{"compound": "Li₂MnTeO₆", "space_group": "R3̄", "method": "PBEsol", "total spin moment [μB/formula unit]": 0.00}